Computed values

## HfZr2TiN2 (Pm)
HSEsol results
unit cell volume: 87.22 Å³
number of atoms in the cell: 6
volume per atom: 14.54 Å³

## Hf1 O8 Si2 Ti1 (I-4m2, No. 119)
PBE+U results
volume of the unit cell: 254.9 Å³
number of formula units Z: 2

## Au2 Y1 (I4/mmm, No. 139)
rev-vdW-DF2 results
volume of the unit cell: 124.6 Å³
number of atoms in the cell: 6
volume per atom: 20.76 Å³

## As2 Cd1 Na2 Zn1 (P-4m2, No. 115)
PET-OMat-S (machine-learned potential) results
unit cell volume: 137.0 Å³
number of atoms in the cell: 6

## Hf1 O6 Sr2 Zr1 (Pmm2, No. 25)
SevenNet-l3i5 (machine-learned potential) results
volume of the conventional unit cell: 145.5 Å³
number of atoms in the cell: 10

## HfGeSi2O8 (I-4m2)
DFT-PBEsol results
volume of the unit cell (24 atoms): 245.1 Å³

## Hf2 In5 Zn2 Zr2 (Pm, No. 6)
DFT-r2SCAN results
conventional cell volume (11 atoms): 226.7 Å³
volume per atom: 20.60 Å³

## B4 Sc1 Y1 (P6/mmm, No. 191)
DFT-r2SCAN results
volume of the unit cell: 66.33 Å³
number of formula units Z: 1

## Co3 Rh1 (R-3m, No. 166)
DFT-PBE results
cell volume V (hexagonal axes): 143.4 Å³
number of formula units Z: 3

## Ca2GaMoO6 (P21/c)
r2SCAN+U results
cell volume (20 atoms): 226.4 Å³

## C20H10Cl8O4 (P-1, No. 2)
SevenNet-l3i5+D3(BJ) (machine-learned potential) results
unit cell volume: 537.0 Å³
number of formula units Z: 1
volume per atom: 12.79 Å³

## AgSbTe2 (Cmmm)
SevenNet-l3i5 (machine-learned potential) results
unit-cell volume (8 atoms): 227.7 Å³

## Al1 As1 In1 Sb1 (R3m, No. 160)
PBE+D3(BJ) results
volume of the conventional unit cell (hexagonal axes): 349.4 Å³
number of formula units Z: 3
volume per atom: 29.12 Å³

## NHCl4 (Cm)
r2SCAN+D4 results
unit-cell volume: 256.4 Å³
number of atoms in the cell: 12
volume per atom: 21.37 Å³

## TiCr3Fe4S8 (P-3m1)
SevenNet-l3i5 (machine-learned potential) results
remark: not the ground state; doubtful: it relaxed to a cell whose proportions differ from the given one's by over 8%
cell volume V: 204.5 Å³
number of formula units Z: 1
volume per atom: 12.78 Å³

## Bi2 S2 Se1 (R3m, No. 160)
r2SCAN+rVV10 results
unit cell volume (hexagonal axes): 405.9 Å³
number of atoms in the cell: 15

## Ac1 O6 Sc1 Se1 (P312, No. 149)
DFT-r2SCAN results
unit cell volume (9 atoms): 124.4 Å³

## Cl8 K1 Mn2 Rb3 (P-3m1, No. 164)
r2SCAN+U+rVV10 results
conventional cell volume: 449.5 Å³
number of atoms in the cell: 14

## BaCuScTe3 (Cmcm)
DFT-r2SCAN results
conventional cell volume: 710.2 Å³
number of atoms in the cell: 24
volume per atom: 29.59 Å³

## Mn3 P4 Rh3 Sc1 (P-6m2, No. 187)
DFT-r2SCAN results
unit-cell volume: 153.2 Å³
number of atoms in the cell: 11

## Sr2Ca2IBr7 (Cm)
rev-vdW-DF2 results
unit-cell volume: 853.8 Å³
number of atoms in the cell: 24
volume per atom: 35.57 Å³

## PO (P-1)
r2SCAN+rVV10 results
volume of the unit cell: 1178 Å³
number of atoms in the cell: 80

## cubic ZrO2 (Fm-3m, No. 225)
PET-OMat-S (machine-learned potential) results
volume of the conventional unit cell (Z = 4): 134.0 Å³
volume per atom: 11.17 Å³

## C2 Pb1 Si2 Sn1 (Cm, No. 8)
PET-OMAD-S (machine-learned potential) results
volume of the conventional unit cell (Z = 4): 434.2 Å³

## Nb1 Pt3 (Pm-3m, No. 221)
DFT-r2SCAN results
unit-cell volume: 62.75 Å³
number of atoms in the cell: 4

## La4 Ni3 Pt1 Si4 (C2, No. 5)
DFT-r2SCAN results
unit-cell volume (Z = 2): 501.3 Å³

## SrLaF5 (C2/c)
SevenNet-l3i5 (machine-learned potential) results
unit-cell volume (28 atoms): 437.7 Å³

## As1 Sb1 (R3m, No. 160)
rVV10 results
volume of the conventional unit cell (hexagonal axes, 6 atoms): 168.1 Å³
volume per atom: 28.02 Å³

## Ir2 Li1 Zn1 (P-6m2, No. 187)
DFT-r2SCAN results
cell volume V (4 atoms): 54.60 Å³

## Hg1 Mg5 O6 (C2/m, No. 12)
DFT-PBEsol results
unit-cell volume (24 atoms): 247.1 Å³

## Ba2 Pd1 S1 (Imma, No. 74)
PET-OMAD-S+D3(BJ) (machine-learned potential) results
cell volume: 983.0 Å³
number of formula units Z: 8

## Ba2 O9 Sr1 Ti3 (P4mm, No. 99)
PET-MAD-S 1.6 (machine-learned potential) results
volume of the conventional unit cell (15 atoms): 189.0 Å³